Compound, Space group, Method, Remark, Result
Ag3Cd2BiO6, C2/m, HSE06, -, unit cell volume (24 atoms) 378.6 Å³
TiWN2, "P-6m2, #187", SevenNet-l3i5 (machine-learned potential), doubtful: it relaxed to a cell whose proportions differ from the given one's by over 8%, unit-cell volume (Z = 1) 39.57 Å³; volume per atom 9.893 Å³
copper ditelluride (CuTe2), "Pnnm, #58", PET-MAD-S 1.6 (machine-learned potential), -, unit-cell volume 150.3 Å³; number of atoms in the cell 6; volume per atom 25.05 Å³
Zr5TaSi4, P4/m, PBEsol, -, volume of the unit cell 177.1 Å³; number of formula units Z 1
NaTlTe2, P-4m2, HSE06, -, unit cell volume 158.8 Å³; number of atoms in the cell 4
WSe3, Pm-3m, AM05, -, cell volume V (Z = 1) 116.9 Å³
RbBa3Ca12Nb16O48, "Fm-3, #202", r²SCAN, -, cell volume V 4042 Å³; number of formula units Z 4; volume per atom 12.63 Å³
ZrTaAu8, Cmmm, rev-vdW-DF2, -, unit cell volume 358.1 Å³; number of formula units Z 2; volume per atom 17.90 Å³
Zr5TiSi4, "P4/m, #83", PET-OMAD-S (machine-learned potential), -, conventional cell volume 177.4 Å³; number of atoms in the cell 10
TaBr4F, "I4/m, #87", r2SCAN+rVV10, -, cell volume 337.1 Å³; number of atoms in the cell 12
CaC2-type lutetium dicarbide, "I4/mmm, #139", PBE+D3, -, cell volume V 75.06 Å³; number of atoms in the cell 6; volume per atom 12.51 Å³
PrCoC2, "Cc, #9", r²SCAN, -, volume of the conventional unit cell (Z = 4) 210.7 Å³; volume per atom 13.17 Å³
Ga2HfO3, P21/c, r²SCAN, -, unit cell volume (Z = 12) 971.3 Å³; volume per atom 13.49 Å³
HgMg4Te5, I-4, r²SCAN, -, volume of the conventional unit cell 681.0 Å³; number of formula units Z 2; volume per atom 34.05 Å³
Mg3Au, P63/mmc, r²SCAN, -, unit cell volume 159.3 Å³; number of atoms in the cell 8; volume per atom 19.91 Å³
WPt3, "R-3m, #166", r²SCAN, -, "unit cell volume (hexagonal axes, 12 atoms) 184.4 Å³; volume per atom 15.37 Å³"
Ag2In, "Immm, #71", optPBE-vdW, -, conventional cell volume (6 atoms) 120.7 Å³; volume per atom 20.12 Å³
Na3PO3S, "R3c, #161", r2SCAN+rVV10, -, volume of the conventional unit cell (hexagonal axes) 701.8 Å³; number of formula units Z 6
Nb3CAs, "Cmcm, #63", r²SCAN, -, volume of the unit cell 296.8 Å³; number of atoms in the cell 20; volume per atom 14.84 Å³
Y3CF5, P-62m, r²SCAN, -, cell volume 129.8 Å³; number of atoms in the cell 9
Ta2Ni3Rh, Amm2, HSE06, -, cell volume 162.1 Å³; number of formula units Z 2
CdZnO2, "Pmmm, #47", rev-vdW-DF2, -, unit cell volume (4 atoms) 49.43 Å³
NaTaS3, "Pm-3m, #221", SevenNet-l3i5 (machine-learned potential), -, unit cell volume 112.5 Å³; number of atoms in the cell 5
SnGe6Pb, R3m, GAM, -, unit cell volume (hexagonal axes) 708.4 Å³; number of formula units Z 3
cadmium sulfate (CdSO4), "Cmcm, #63", PET-OMat-S (machine-learned potential), -, unit cell volume 332.9 Å³; number of atoms in the cell 24
AgNiSn, "P4/nmm, #129", r²SCAN, -, cell volume 105.7 Å³; number of atoms in the cell 6
PuIn3, Pm-3m, MACE-MPA-0 (machine-learned potential), not the ground state, volume of the unit cell 101.5 Å³; number of formula units Z 1
Fe3B2, "Cmmm, #65", r²SCAN, -, unit cell volume 89.80 Å³; number of atoms in the cell 10
LuScPt2Bi2, R3m, PET-OMAD-S (machine-learned potential), -, unit cell volume (hexagonal axes) 415.3 Å³; number of atoms in the cell 18; volume per atom 23.07 Å³
Fr2Na3Cl5, "C2/m, #12", PBEsol, -, unit-cell volume (20 atoms) 606.6 Å³
lithium scandate (LiScO2), "I41/amd, #141", SCAN, -, cell volume V (16 atoms) 161.4 Å³
TiIn, "P4/mmm, #123", r²SCAN, -, unit cell volume (2 atoms) 38.70 Å³